DFT results

| Compound | System | Method | D(E) averaged from about 0.2 eV below to about 0.2 eV above E_F [states/eV per atom] | ⟨v_F⟩ [10⁵ m/s] | Orientationally averaged unscreened plasma frequency [eV] | Drude ħω_p (ab-plane component) [eV] | Free-carrier plasma energy in the c direction [eV] | ⟨ρλ⟩ (orientational average) [10⁻¹⁶ Ω m²] |
|---|---|---|---|---|---|---|---|---|
| hcp magnesium | pressurized to 8 GPa | DFT (PBEsol) | 0.363 | 9.674 | 7.610 | 7.471 | 7.879 | 9.599 |